Computed values

[DFT-r2SCAN] Li2GdTmF8 in No. 82: volume of the unit cell = 284.9 Å³, number of formula units Z = 2
[optB86b-vdW] rock-salt zirconium(IV) carbide in No. 225: unit cell volume = 103.4 Å³, number of formula units Z = 4
[HSE06+D3(BJ)] ZrSn2S3Se3 in No. 156: unit cell volume (Z = 1) = 206.5 Å³
[SevenNet-l3i5 (machine-learned potential)] CSi2O6 in No. 5: unit cell volume (18 atoms) = 193.8 Å³, volume per atom = 10.77 Å³